Q: What does r²SCAN+U give for Zn2V3O8 (R-3m)?
A: The unit cell volume (hexagonal axes) is 423.1 Å³ and the number of atoms in the cell is 39.

Q: What does GGA-PBEsol give for Y2S3 (P-3m1)?
A: The unit cell volume is 112.8 Å³ and the number of atoms in the cell is 5.

Task: estimate the r²SCAN result for KNaTeS2 (Pmn21).
Answer: unit cell volume (Z = 2) 276.7 Å³ and volume per atom 27.67 Å³

Task: estimate the r²SCAN result for Ba2CaMoO6 (Fm-3m).
Answer: unit cell volume 590.8 Å³ and number of atoms in the cell 40